First-principles data

Formula & Symmetry & Case & Functional & Sb isomer shift δ (vs. InSb) [mm/s] & Signed quadrupole coupling constant (QCC) of Sb [mm/s] & Vzz(Sb) [×10²¹ V/m²] & Asymmetry parameter of the electric field gradient at Sb \\
\hline
NiPd2Sb6 & P-31m & 121Sb Mössbauer spectrum & r2SCAN meta-GGA & -1.21 & -3.01 & 6.86 & 0.57 \\
Hf₂InNi₂Sb & I4̄2d & antimony-121 Mössbauer spectra & r2SCAN meta-GGA & 2.87 & -1.08 & 2.46 & 0.00 \\
Ca₄Sb₃ & I4̄3d & antimony-121 Mössbauer spectra & r2SCAN+rVV10 & 1.02 & -2.20 & 5.02 & 0.00 \\
S₅SbY₅ & C2/m & antimony-121 Mössbauer spectra & r2SCAN+rVV10 & 1.56 & -0.69 & 1.58 & 0.37 \\
Cl₂F₄NaSb & P4₂/m & antimony-121 Mössbauer spectra & r2SCAN meta-GGA & 8.06 & 3.09 & -7.06 & 0.12 \\
Pd₁₃Sb₂ & P1̄ & antimony-121 Mössbauer spectra & r2SCAN meta-GGA & 1.81 & -1.15 & 2.63 & 0.12 \\
Zr5Sb3 & P63/mcm & 121Sb Mössbauer spectrum & r2SCAN meta-GGA & 2.15 & -3.54 & 8.08 & 0.87 \\
In₂Pt₃Sb & Cmcm & antimony-121 Mössbauer spectra & r2SCAN meta-GGA & 0.67 & -1.34 & 3.06 & 0.01 \\
CaLaPt₁₀Sb₂ & R3̄ & antimony-121 Mössbauer spectra & r2SCAN meta-GGA & 0.67 & 10.85 & -24.8 & 0.00 \\
DyK₂SbTe₄ & P2/m & antimony-121 Mössbauer spectra & r2SCAN+rVV10 & -7.20 & -1.01 & 2.30 & 0.59 \\
Gd₃NaO₁₄Sb₂Ti₂ & C2/m & antimony-121 Mössbauer spectra & r2SCAN meta-GGA & 8.34 & 3.16 & -7.22 & 0.81 \\
Pa2MgSb2N2 & C2/m & 121Sb Mössbauer spectrum & r2SCAN meta-GGA & 0.78 & 0.54 & -1.22 & 0.74 \\